r2SCAN predicts that Y$_2$PdCu$_3$ (Pmm2, No. 25) has an avg. Bader charge (Y) of 1.72 e, an avg. Bader charge (Pd) of -1.26 e and an avg. Bader charge (Cu) of -0.73 e.
r²SCAN+rVV10 predicts that P4/mmm FePt(001) on Fm-3m TaC(100) has a work per unit area to separate the interface into two free surfaces of 3.43 J/m², a minimum interfacial distance of 1.96 Å and a contact potential difference (CPD) of 0.70 eV.
r2SCAN gives Y2Ga3Si (Pmm2) (remark: metallic, and in good metals electrons carry most of the heat) an electronic contribution to the thermal conductivity at 300 K (Wiedemann–Franz law) of 21 W/(m·K), a B/G of 1.33, a longitudinal sound velocity of 5.57 km/s, a transverse wave speed c$_T$ of 3.42 km/s, a mean acoustic wave velocity of 3.77 km/s, a Debye temperature of 412 K and a κ$_L$,min of 0.93 W/(m·K).
r2SCAN gives HfPt$_2$Ag (P4/mmm, No. 123) a ΔE$_f$ of -0.82 eV/atom.
r2SCAN gives MgZn3S4 (C2/m) (on the lattice of MgCd3S4) a minimum optical phonon frequency ω$_{min}$ at the Γ point (imaginary modes negative) of -101.0 1/cm.
r²SCAN+rVV10 and r²SCAN gives Al$_2$TeSe$_2$ (I4$_1$md, No. 109) (remark: signs depend on the cell's orientation) a piezoelectric coefficient e15 of -0.08 C m⁻², a piezoelectric coefficient e31 of -0.11 C m⁻² and a piezoelectric coefficient e33 of 0.04 C m⁻².
MACE-MPA-0 (machine-learned potential) predicts that Ti2PtRe (P4/mmm) has a ΔE$_f$ of -0.70 eV/atom.
r2SCAN gives TaW3 (P4/mmm) a Ta-site V$_{zz}$ of -3.33 ×10²¹ V/m², an EFG asymmetry parameter η at the Ta site of 0.00, a magnitude of C$_Q$(Ta) of 255 MHz and a position of the highest-frequency peak in the tantalum NQR spectrum of 54.6 MHz.
r2SCAN gives TiV5C6 (C2/m) a shear modulus of 220 GPa and an elastic modulus (E) of 534 GPa.
r2SCAN predicts that Tm$_3$PbC (Pm$\bar{3}$m, No. 221) has a perceptual lightness L* of 74, a CIE a* of -2, a b* of 6 and a chroma C* of 7.
r2SCAN predicts that Li2LaTa2O7 (I4/mmm) has a number of 2p electrons per oxygen atom in filled states of 5.0 and an occupied O 2p band center relative to the Fermi level of -6.67 eV.
r2SCAN predicts that CsH$_3$P$_2$O$_6$ (P$\bar{1}$, No. 2) has an avg. Bader charge (Cs) of 0.93 e, an avg. Bader charge (H) of 0.67 e, an avg. Bader charge (P) of 3.04 e and an avg. Bader charge (O) of -1.50 e.
r2SCAN predicts that the (100) surface of SrLa3O4Se3 (Amm2) (ending in half a plane of SrOSe over La) has a Δz of surface Sr (positive away from the slab center) of -0.04 Å, a Δz of surface O (positive away from the slab center) of -0.06 Å and a Δz of surface Se (positive away from the slab center) of -0.10 Å.
r2SCAN predicts that Ca2N2F (C2/c) has an absorption cross section per particle volume (C$_{abs}$/V) for a small sphere immersed in water, 400 to 700 nm of 15 μm²/μm³ and an absorption cross section per particle volume (C$_{abs}$/V) for a small sphere immersed in water, 700 to 1350 nm of 19 μm²/μm³.
r2SCAN predicts that Zr$_2$NiAl$_3$ (R$\bar{3}$m, No. 166) has a D$_{calc}$ of 5.37 g/cm³, an energy relative to the most stable decomposition products of 8 meV/atom, an atomisation energy per atom of 5.10 eV/atom and a DOS at the Fermi level of 0.27 per eV per atom.
r²SCAN+rVV10 with HSE06 band edges predicts that Pnnm FeP2(001) on R-3 CaPtF6(01-12) has a valence band offset (FeP$_2$ relative to CaPtF$_6$) of 2.76 eV and a conduction band offset (FeP$_2$ relative to CaPtF$_6$) of -0.27 eV.
r²SCAN+rVV10 gives Hf$_2$ZrGe$_3$Sb$_2$Te (P4/nmm, No. 129) a ΔE$_f$ of -0.68 eV/atom.
HSE06 gives lonsdaleite-type Sn (under biaxial strain of -1% in the (0001) plane) a D(E) averaged from about 0.2 eV below to about 0.2 eV above E$_F$ of 0.010 states/eV per atom, an E(ε) − E(0) of 2.329 meV/atom and an avg. in-plane stress (+ = tension) of -1.079 GPa.
PBEsol predicts that LaSc$_5$N$_6$ (P$\bar{3}$m1, No. 164) has a C$_{33}$ of 407.4 GPa, a C$_{44}$ of 132.2 GPa, a Poisson's ratio (Hill) of 0.216, a longitudinal sound velocity v$_l$ (polycrystalline) of 8.465 km/s, a shear sound speed (polycrystalline) of 5.093 km/s and a Debye temperature (elastic) of 730.2 K.
r²SCAN+SOC predicts that C substituting for S (site 2 of 2) in HfZr3S6 (C2/m) (1 in 18) (remark: doubtful: it includes the strain energy of another functional's geometry) has a substitutional energy of 2.57 eV.
PBEsol predicts that HfZrTaN$_3$ (C2/c, No. 15) has a ΔE$_f$ of -1.63 eV/atom.
r²SCAN+SOC predicts that YNbPt$_2$Sn$_2$ (Pmn2$_1$, No. 31) (remark: The undoped crystal's own electrons and holes change the coefficient by 10 μV/K or more up to 10¹⁸ per cm³ at 600 K and up to 10¹⁹ at 900 K, and the second set's often at heavier doping and lower temperature too. Those values, of which some even have their sign reversed, hang on the gap, and on giving electrons and holes the same relaxation time. HSE06 gives these bands a gap of 0.93 eV) has an intrinsic Seebeck coefficient at 300 K with DOS scattering of -326 μV/K, an intrinsic Seebeck coefficient at 600 K with DOS scattering of -96 μV/K and an intrinsic Seebeck coefficient at 900 K with DOS scattering of -48 μV/K.
r2SCAN predicts that a neutral tungsten vacancy (V$_{\mathrm{W}}$) (site 2 of 2) in TiNb$_2$WC$_2$ (Pm, No. 6) (24-site supercell) has an average nearest-neighbor outward relaxation at the defect site of 0.056 Å and a max. displacement of host atoms of 0.130 Å.
r2SCAN predicts that ordered Cd$_{0.5}$Zn$_{0.5}$Se$_{0.5}$Te$_{0.5}$ (R3m, No. 160) has a volume of 28.7 Å³ per atom.
r²SCAN+rVV10 gives CsAt (Pm$\bar{3}$m, No. 221) an electron DOS effective mass of 0.24 m_e, a CB effective density of states at 300 K of 3e+18 per cm³, an energy offset of the second conduction band from the first of 0.53 eV, a hole effective mass of 0.91 m_e, a valence band DOS mass of 2.9 m_e and a VB effective density of states at 300 K of 1.2e+20 per cm³.
r2SCAN gives ErNiGa$_2$ (Cmcm, No. 63) an unscreened intraband plasma energy of 4.08 eV, a lowest unscreened intraband plasma energy over electric-field directions of 3.31 eV, an energy of the lowest plasmon mode of 14.66 eV, a Q$_{LSP}$ (−ε′/ε″) at 633 nm of 0.16, a solar absorptance of an opaque sample of 44 % and a light transmittance τ$_v$ of a 10 nm layer of 25 %.
PET-OMAD-S (machine-learned potential) gives a neutral zirconium interstitial (Zr$_{\mathrm{i}}$) in BaZrIr (P4/nmm, No. 129) (24-site supercell, all Δμ = 0 relative to the elemental phases) a defect formation energy of 2.33 eV.
r²SCAN+D3(BJ) gives Na$_2$PbI$_4$ (Cmmm, No. 65) a ΔE$_f$ of -1.40 eV/atom.
HSE06 predicts that VOF2 (P1) has a theoretical VBM–CBM gap of 2.37 eV.
HSE06+SOC gives alpha-RhBi$_2$ an intrinsic S at 300 K of 34 μV/K, an intrinsic S at 600 K of 14 μV/K and an intrinsic S at 900 K of -2 μV/K.
HSE12s predicts that a (001)-oriented film of Cr$_2$TeO$_6$ (approximately 9 Å thick, with Se on the outermost O sites) (remark: doubtful: this k-mesh is coarse for a metal) has a WF of 4.84 eV.
r2SCAN gives LiSr$_3$TaO$_6$ (R$\bar{3}$c, No. 167) a highest longitudinal-optic (LO) polar mode frequency of 677 1/cm.